Computed values

| Compound | Space group | Theory | Remark | Result |
|---|---|---|---|---|
| ruthenium tungsten oxide (RuWO₅) | #9 | r2SCAN+rVV10 | - | volume of the unit cell (140 atoms) 1582 Å³; volume per atom 11.30 Å³ |
| CdZnNi₂Pt₂O₈ | #20 | r2SCAN+U | - | cell volume (56 atoms) 646.8 Å³ |
| Cr3N | P6322 | r²SCAN | - | volume of the conventional unit cell (Z = 2) 80.35 Å³ |
| Pd₃Au₂AgPb₂ intermetallic | #38 | PET-OMat-S (machine-learned potential) | - | conventional cell volume 306.2 Å³; number of formula units Z 2 |
| plutonium silicide (PuSi₂) | #141 | PET-OMat-S (machine-learned potential) | not the ground state | conventional cell volume 223.6 Å³; number of atoms in the cell 12 |
| TcSi₂₂O₄₄(SO₄) | #5 | r²SCAN | - | unit cell volume (144 atoms) 1845 Å³ |
| strontium nickel rhenium oxide (Sr₆Ni₂ReO₁₂) | #1 | r2SCAN+U | - | unit cell volume 301.6 Å³; number of atoms in the cell 21; volume per atom 14.36 Å³ |
| tantalum aluminum carbide (Ta₃Al₃C₅) | #194 | GGA-PBEsol | - | volume of the conventional unit cell 242.2 Å³; number of atoms in the cell 22 |
| Nb₃Co₂Cu intermetallic | #164 | GGA-PBEsol | - | volume of the unit cell 83.76 Å³; number of atoms in the cell 6 |
| MgFe2O3 | C2/m | PET-OMat-S (machine-learned potential) | not the ground state; doubtful | unit cell volume 124.1 Å³; number of atoms in the cell 12; volume per atom 10.35 Å³ |
| Sc₅SbSe₄ | #71 | r2SCAN+rVV10 | - | volume of the unit cell (Z = 2) 423.2 Å³; volume per atom 21.16 Å³ |
| ScAsO3 | R3m | HSE06 | - | unit cell volume (hexagonal axes, 15 atoms) 219.6 Å³ |
| RbAuS2 | Cmcm | HSE06 | - | conventional cell volume 560.9 Å³; number of atoms in the cell 16 |
| yttrium iridium indium germanide (Y₂Ir₄InGe₃) | #115 | PET-OMat-S (machine-learned potential) | - | unit cell volume (10 atoms) 188.4 Å³ |
| La₂Mn₂O₃S₂ | #139 | GGA-PBEsol | not the ground state | unit cell volume (Z = 2) 281.2 Å³ |
| sodium lutetium titanium oxide (NaLuTi₂O₆) | #38 | r²SCAN | - | cell volume (20 atoms) 229.5 Å³; volume per atom 11.47 Å³ |